* tetragonal YPdPt6Al4 in I4/mmm, #139: r²SCAN conventional cell volume 368.6 Å³, number of formula units Z 2
* tetragonal FeIrCu2 in P4mm, #99: PET-OMat-S (machine-learned potential) (remark: not the ground state) cell volume 49.14 Å³, number of formula units Z 1
* rhombohedral NaHNb2O6 in R3, #146: SevenNet-l3i5 (machine-learned potential) volume of the unit cell (hexagonal axes, Z = 3) 371.9 Å³
* tetragonal CuMgInTe3 in I-42d, #122: r²SCAN cell volume (48 atoms) 1509 Å³, volume per atom 31.44 Å³
* LiLaTe2 in R-3m: r2SCAN+rVV10 unit cell volume (hexagonal axes) 377.3 Å³, number of atoms in the cell 12
* Rb2Zn3Te4 in C222: HSE volume of the conventional unit cell 598.5 Å³, number of atoms in the cell 18
* BaSrMg2Si2 in P4mm: r²SCAN cell volume V (6 atoms) 162.8 Å³, volume per atom 27.14 Å³
* cubic KNbO3 (potassium niobium oxide) in Pm-3m, #221: WC unit cell volume 63.40 Å³, number of atoms in the cell 5
* tetragonal Mg2PdAl in P4/mmm, #123: r²SCAN conventional cell volume 67.24 Å³, number of atoms in the cell 4
* orthorhombic AuGa in Pnma, #62: GGA-PBEsol volume of the conventional unit cell 139.0 Å³, number of atoms in the cell 8
* monoclinic Rb2CO3 (dirubidium carbonate) in P21/c, #14: r2SCAN+rVV10 volume of the conventional unit cell (24 atoms) 413.0 Å³
* monoclinic CoCuAl in Pm, #6: GGA-PBE conventional cell volume (12 atoms) 148.4 Å³, volume per atom 12.37 Å³